Compound	Space group	Case	Theory	Remark	Result
C in place of N at the interface of Pd(001) on GaN(0001)	-	0.71×10¹⁴ per cm²	r²SCAN	an idealized interface; this method failed its lab check on Si and Ge	n-SBH shift relative to the undoped interface -0.01 eV
orthorhombic LaNiSn	Pnma, orthorhombic	-	r²SCAN	-	crystal density 7.81 g cm⁻³; cohesive energy of the solid 4.60 eV per atom; DOS at the Fermi level 0.684 per eV per atom
Ti contact on In2AsP(001)	-	-	r²SCAN	-	interface energy E_int -1.23 J m⁻²
cubic SrPb7Ti8O24	Pm-3m, cubic	-	HSE06	-	V/N 12.0 Å³ per atom
RuTaO4	I41md	-	r²SCAN	-	rigidity modulus 100 GPa; modulus of elasticity in tension 264 GPa
La3PS2	Immm	-	r²SCAN+rVV10	-	interband ε2 at 3 eV 4.3; interband ε2 at 5 eV 5.3
trigonal Sr3P6O6N8	P-3, trigonal	mobile electrons	HSE06 + SOC	-	thermopower S with 1e+18 carriers/cm³ at 600 K -549 μV K⁻¹; thermopower S with 1e+19 carriers/cm³ at 600 K -353 μV K⁻¹; thermopower S with 1e+20 carriers/cm³ at 600 K -179 μV K⁻¹; thermopower S with 1e+21 carriers/cm³ at 600 K -87 μV K⁻¹
Rb3TlO3	P21/c	electrons	HSE06 + SOC	-	(S²σ/τ)_max at T = 300 K 2.8 ×10¹⁰ W/(m K² s); (S²σ/τ)_max at T = 600 K 7.6 ×10¹⁰ W/(m K² s); (S²σ/τ)_max at T = 900 K 13 ×10¹⁰ W/(m K² s)
orthorhombic SrNi2SiGe	Fmm2, orthorhombic	-	PBEsol+DMFT	-	largest persistent d-electron local moment in the paramagnet 0.063 Bohr magnetons; maximum equal-time d-shell moment 0.975 Bohr magnetons; quasiparticle mass enhancement 1/Z 1.177
orthorhombic Sc3ZnC	Imma, orthorhombic	(101) facet	r²SCAN	-	surface energy per unit area 1.32 J m⁻²
tetragonal Rh4Cu3Sb	I4/mmm, tetragonal	-	r²SCAN	-	unscreened Drude plasma energy 4.34 eV; minimum principal-axis bare plasma energy ħω_p,min 4.24 eV; lowest plasmon energy 17.86 eV; plasmonic figure of merit −ε′/ε″ at 633 nm 0.06; solar absorptance αs (opaque) 39 %; fraction of daylight transmitted by a 10-nm-thick film 22 %
Bi2CuTiO6	P21/c	-	r²SCAN+U	-	abs(m_spin) on Cu (SOC) 0.70 Bohr magnetons
monoclinic K2EuGeSe5	P21/c, monoclinic	-	PBE	it relaxed far from the starting structure	formation enthalpy -1.04 eV per atom
monoclinic NiPd2CuSn4	C2/m, monoclinic	under uniaxial strain of +2.4% in the [001] direction	PET-MAD-S 1.6 (machine-learned potential)	-	V/N 19.0 Å³ per atom
hexagonal Ca2PtZn3	P63/mmc, hexagonal	-	r²SCAN	-	density of states at the Fermi level with spin-orbit coupling 0.48 per eV per atom; atomisation energy per atom including spin-orbit effects 2.87 eV per atom
monoclinic Po2Se3S	C2/m, monoclinic	-	r²SCAN+rVV10	-	average Bader volume of Po 22.9 Å³; average Bader volume of Se 32.6 Å³; average Bader volume of S 30.6 Å³
UFe2Si2	I4/mmm	-	SevenNet-l3i5 (machine-learned potential)	without LO-TO splitting	highest phonon wavenumber at q = 0 (without LO–TO splitting) 397 cm⁻¹
Sn2Pb3S3Se2	R-3m	-	r²SCAN	doubtful: the gap is so narrow that the bands may be inverted	conduction-band effective mass 0.11 m0
orthorhombic Ba3Ge2Bi2	Immm, orthorhombic	-	r²SCAN+rVV10	-	EFG Vzz (Ge) 12.7 ×10²¹ V/m²; Ge quadrupolar asymmetry parameter ηQ 0.95; magnitude of the Ge quadrupole coupling constant 60.4 MHz; highest ν_NQR(Ge) 9.29 MHz; EFG Vzz (Bi) 53.6 ×10²¹ V/m²; Bi quadrupolar asymmetry parameter ηQ 0.59
tetragonal magnesium germanium diphosphide	I-42d, tetragonal	point defect O_P	r²SCAN with HSE06 band edges	-	emission bandwidth at 300 K for hole capture by a center of charge -1 0.38 eV
orthorhombic Ga5As3Se3	Pmm2, orthorhombic	-	r²SCAN+rVV10	-	vibrational Helmholtz free energy at 50 K 31 meV atom⁻¹; vibrational Helmholtz free energy at 100 K 27 meV atom⁻¹; vibrational Helmholtz free energy at 298 K -23 meV atom⁻¹; vibrational Helmholtz free energy at 600 K -159 meV atom⁻¹; vibrational Helmholtz free energy at 1000 K -399 meV atom⁻¹
a-Ta0.2857O0.7143	-	point defect Os_Ta	HSE06	this method missed its lab check; a learned potential made the glass; often inside a band	σ[ε_vert(-2→-3) − E_VBM] over sites 0.12 eV
Ag3Au2Sn	C2	-	r²SCAN-L	-	formation enthalpy -0.03 eV per atom
Cd0.9375Mg0.0625S/In0.75Ga0.25P heterojunction on Cd0.9375Mg0.0625S(110)	-	-	HSE06 + SOC	-	VBO (Cd0.9375Mg0.0625S − In0.75Ga0.25P) -1.047 eV; computed band gap of Cd0.9375Mg0.0625S 2.231 eV; computed band gap of In0.75Ga0.25P 1.367 eV
Sc2B2Cl	P63/mmc	-	r²SCAN	-	compression modulus 117 GPa
Ge3C	P3m1	-	PBEsol	-	elastic stiffness coefficient c13 54.94 GPa; elastic stiffness coefficient c33 230.2 GPa; elastic stiffness coefficient c44 50.15 GPa; direction-averaged ρλ 23.83 10⁻¹⁶ Ω m²; ρλ figure of merit for basal-plane transport 19.23 10⁻¹⁶ Ω m²; Poisson's ratio (Hill) 0.276
cubic AgPdSn	F-43m, cubic	fixed AgAuSn cell	PBEsol+SOC	-	density of electronic states g(E) within roughly 0.2 eV on either side of the Fermi level 0.480 states/eV per atom; mean Fermi speed 9.177 10⁵ m/s
monoclinic LaMg3Zn	P21/m, monoclinic	-	r²SCAN	-	small-sphere absorption in water over the 400–700 nm range 17 μm²/μm³; small-sphere absorption in water over the 700–1350 nm range 4.0 μm²/μm³
orthorhombic La2Pt4ZnAg3	C222, orthorhombic	-2% isotropic strain within the (100) plane	PBEsol	-	lowest optical-branch frequency at the BZ center (negative for an imaginary mode) 33.07 cm⁻¹
triclinic trizinc dicitrate dihydrate	P-1, triclinic	-	r²SCAN+rVV10	-	compression modulus 21 GPa
rhombohedral Ag6MoCl12	R-3, rhombohedral	-	Meep, on r²SCAN	-	wire-grid PER at 248 nm 8.1 dB; wire-grid transmission for the passed polarisation at 248 nm 69 %
monoclinic RbNaPuS3	P21/m, monoclinic	-	r²SCAN+rVV10	-	magnetic moment at the Pu site 3.98 Bohr magnetons